We ran r2SCAN meta-GGA on RhTi3V4S14 (P3) and found that its unit cell volume (22 atoms) is 402.6 Å³.